Computed values

crystal  space group  case  theory  WF [eV]  measured
Mn3Ir  P63/mmc  (10-13) surface  r2SCAN meta-GGA  4.21  -
Y6In2C  Fm-3m  (110) surface, ending in half a plane of Y over Y2In2C  r2SCAN meta-GGA  3.21  -
Nb4CrSi3  No. 140  (111) face, without spin polarization  DFT (PBEsol)  4.27  -
LiCa2Si3  No. 58  (110) face, outermost layer Ca, subsurface Si and Ca  r2SCAN meta-GGA  3.20  -
half-Heusler MgCuBi  -  (110) face  r2SCAN meta-GGA  3.96  -
Sr2Pd3Ge  No. 166  (10-11) face, outermost layer half a plane of Pd, subsurface Sr  r2SCAN meta-GGA  2.48  -
Hf4C3N  -  film with its surfaces parallel to the (110) planes, approximately 11 Å thick, {100} in cubic notation  HSE06 hybrid DFT  3.36  -
Gd2IrHg  No. 123  (212) face  r²SCAN+rVV10  3.23  -
Mo3P  I-42m  (101) surface, ending in 2 P over Mo  r2SCAN meta-GGA  4.60  -
hexagonal NbSi2  -  (10-10) face, outermost layer half a plane of Nb, subsurface 2 Si  r2SCAN meta-GGA  3.95  NbSi2 (P6222): work function = 4.18 eV (298 K)
α-SrSi2  -  (110) face, outermost layer half a plane of Sr, subsurface SrSi2  r2SCAN meta-GGA  2.71  -
BiNi2SnO6  No. 146  (10-11) face, outermost layer Bi, subsurface O  r2SCAN meta-GGA  3.32  -
TiRuO4  P21/c  (001) surface, 7.3 Å film  r2SCAN meta-GGA  5.57  -
SrNb5Se8  C2/m  (100) surface, ending in 1.5 Se (out of 2 Se) over Nb  r2SCAN meta-GGA  5.26  -
V6O13  C2/m  (20-1) surface, ending in VO over 2 O  r2SCAN meta-GGA  4.88  -
Ca3Ag3Al  No. 12  (001) face, outermost layer CaAg, subsurface Ca  r2SCAN meta-GGA  3.03  -